DFT results

formula	symmetry	case	theory	remark	result
rhombohedral NaScS<sub>2</sub>	R-3m, no. 166	temperature: 300	r²SCAN	-	lattice thermal conductivity along the most conductive direction at room temperature (BTE, r2SCAN) 8.06 W m⁻¹ K⁻¹; direction-averaged phonon thermal conductivity of the isotopically pure crystal at room temperature from the Boltzmann transport equation with r2SCAN 6.50 W m⁻¹ K⁻¹; τ<sub>4ph</sub>⁻¹/τ<sub>tot</sub>⁻¹ for heat-carrying modes (r2SCAN-BTE, T = 300 K) 15 %; mean free path above which phonons carry half of the heat at room temperature (Boltzmann transport, r²SCAN) 13.5 nm
rhombohedral CdPbO<sub>3</sub>	R-3c, no. 167	-	MACE-MPA-0 (machine-learned potential)	without LO-TO splitting	highest optical phonon frequency at Γ 530 cm^-1
tetragonal LiZr<sub>3</sub>Fe<sub>8</sub>	P-4m2, no. 115	-	r²SCAN	-	transport spin polarization 52 %; minimum plasma energy ħω_p over all directions 2.74 eV; ω<sub>p</sub> (maximum over directions) 2.85 eV; ρλ product 22.2 10⁻¹⁶ Ω m²; resistivity–mean free path product along the most favorable axis 20.9 10⁻¹⁶ Ω m²; product of bulk resistivity and mean free path along the least favourable axis 25.3 10⁻¹⁶ Ω m²
trigonal LiLuCu<sub>2</sub>P<sub>2</sub>	P-3m1, no. 164	-	r²SCAN	-	mass per unit volume 7.06 g cm⁻³; energy relative to the most stable decomposition products -13 meV atom⁻¹; cohesive energy E<sub>c</sub> 4.27 eV per atom; density of states at the Fermi level 0.05 per eV per atom
cubic Cs<sub>2</sub>TlGaH<sub>6</sub>	Fm-3m, no. 225	-	r²SCAN	-	mass per unit volume 5.33 g cm⁻³; energy relative to the most stable decomposition products 115 meV atom⁻¹; cohesive energy E<sub>c</sub> 2.14 eV per atom
cubic RbBiF<sub>6</sub>	Fm-3m, no. 225	-	HSE	-	ΔH<sub>f</sub> -2.3 eV per atom
SnO grown in a hydrogen ambient (10^−3 bar, 700 °C, anion share 1) with K at a doping level of 10^19.8 cm⁻³	-	-	VASP (PBEsol)	hydrogen from H2 or its compound with the anion, whichever gives it the lower chemical potential	log10 of the hole concentration in cm⁻³ 19.87; acceptor level above the valence band maximum 0.0606 eV; thermodynamic supersaturation 0.220 eV
triclinic Co<sub>3</sub>MnF<sub>12</sub>	P-1, no. 2	-	r2SCAN+U	-	ΔH<sub>f</sub> -2.3 eV per atom
tetragonal BaMg<sub>2</sub>Si<sub>2</sub>	I4/mmm, no. 139	-	PET-OMAD-S (machine-learned potential)	-	isotropic shear modulus μ (Hill approximation) 40.80 GPa; Young's modulus E in the Hill approximation 95.37 GPa; C<sub>11</sub> 104.3 GPa; C<sub>12</sub> 18.90 GPa; C<sub>13</sub> 24.67 GPa; C<sub>33</sub> 87.56 GPa
KNbSiO5	Imm2	-	r²SCAN	-	ΔH<sub>f</sub> -2.8 eV per atom
tetragonal MoOCl<sub>4</sub>	I4, no. 79	NSP calculation	r2SCAN+U+rVV10	-	mass per unit volume 3.05 g cm⁻³
TaWCo6	P-6m2	+1.5% biaxial strain in the (11-20) plane, other dimensions held	PET-OMat-S (machine-learned potential)	-	strain energy 8.928 meV atom⁻¹; mean in-plane stress (negative in compression) 7.814 GPa